DFT results

formula  space group  functional  remark  result  measured
Cl₆CsIrRb₂  Pmmn, #59  r2SCAN+rVV10  -  energy above hull 53 meV/atom; cohesive energy 3.48 eV/atom; density 3.51 g/cm³; formation energy with spin-orbit coupling -1.694 eV/atom  -
Ag6Si2O7  P2/c  DFT-r2SCAN  -  energy above hull 19 meV/atom; cohesive energy 4.38 eV/atom; density 6.72 g/cm³  density 6.58 g/cm³ (monoclinic, single crystal)
AuF₂  Immm, #71  r2SCAN+rVV10  -  energy above hull 119 meV/atom; cohesive energy 2.79 eV/atom; density 8.42 g/cm³; formation energy with spin-orbit coupling -0.925 eV/atom  -
C7H15BrN2O  P21  r2SCAN+rVV10  -  energy above hull 178 meV/atom; cohesive energy 4.17 eV/atom; density 1.47 g/cm³  -
Br₃Fr₄I  Cmmm, #65  r2SCAN+rVV10  -  energy above hull 61 meV/atom; density 4.98 g/cm³; formation energy with spin-orbit coupling -1.866 eV/atom  -
AgCl₅KPu  C2/c, #15  r2SCAN+rVV10  -  energy above hull 83 meV/atom; cohesive energy 3.74 eV/atom; density 3.98 g/cm³; formation energy with spin-orbit coupling -1.928 eV/atom  -
AuBaY  P4/nmm, #129  DFT-r2SCAN  -  energy above hull 60 meV/atom; cohesive energy 3.78 eV/atom; density 6.92 g/cm³; formation energy with spin-orbit coupling -0.617 eV/atom  -
Ba₂H₆O₆Pb  R3̄, #148  r2SCAN+rVV10  -  energy above hull 30 meV/atom; cohesive energy 4.26 eV/atom; density 5.36 g/cm³; formation energy with spin-orbit coupling -1.666 eV/atom  -
Ac₆NpO₁₂  R3̄, #148  r2SCAN+U  -  energy above hull 0.0 meV/atom; density 8.58 g/cm³  -
B₂CaO₆Pu  R3̄, #148  r2SCAN+U  -  energy above hull 51 meV/atom; density 5.45 g/cm³  -
MnNbOF₅·4H₂O  P2₁, #4  r2SCAN+U+rVV10  -  energy above hull 0.0 meV/atom; density 2.77 g/cm³  MnNbOF5(H2O)4 (orthorhombic): density 2.91 g/cm³ (powder, X-ray density)
low-temperature clinopyroxene LiO₆Si₂V  -  r2SCAN+U  -  energy above hull 0.0 meV/atom; density 3.38 g/cm³  -
NdTeO3Br  P4/nmm  r2SCAN+rVV10  4f levels left out  energy above hull 102 meV/atom; density 6.66 g/cm³; formation energy with spin-orbit coupling -2.114 eV/atom  -
AlSe₃Y  Pm, #6  r2SCAN+rVV10  -  energy above hull 25 meV/atom; cohesive energy 4.81 eV/atom; density 4.22 g/cm³  -
Cl₈FeNa₆  Fm3̄m, #225  r2SCAN+U  -  energy above hull 0.0 meV/atom; density 2.29 g/cm³  -
Rb2Cu(CO3)2  C2/m  r2SCAN+U  -  energy above hull 12 meV/atom; density 3.49 g/cm³  -
Cs2NbSeBr5  I4mm  r2SCAN+rVV10  -  energy above hull 0.0 meV/atom; cohesive energy 3.56 eV/atom; density 4.59 g/cm³  -
Zn2GaPN4  I-4  DFT-r2SCAN  -  energy above hull 12 meV/atom; cohesive energy 4.14 eV/atom; density 5.63 g/cm³  -
C₁₂H₈Br₂N₄Ni  Pnnm, #58  r2SCAN+rVV10  -  energy above hull 283 meV/atom; cohesive energy 5.11 eV/atom; density 2.03 g/cm³  -
CeMo2SbO9  C2/c  r2SCAN+U  -  energy above hull 11 meV/atom; density 4.54 g/cm³  -
BrCl₃Cs₄  Pm3̄m, #221  r2SCAN+rVV10  -  energy above hull 47 meV/atom; cohesive energy 3.29 eV/atom; density 3.46 g/cm³  -
FrTe₈Y₅  C2/m, #12  r2SCAN+rVV10  -  energy above hull 3 meV/atom; density 5.45 g/cm³; formation energy with spin-orbit coupling -1.671 eV/atom  -
KFeAs2O7  P-1  r2SCAN+U  -  energy above hull 0.0 meV/atom; density 3.77 g/cm³  density 3.799 g/cm³ (single crystal, calculated from X-ray cell, X-ray diffraction)
AlCuFeO₄  P2₁, #4  r2SCAN+U  -  energy above hull 53 meV/atom; density 5.03 g/cm³  -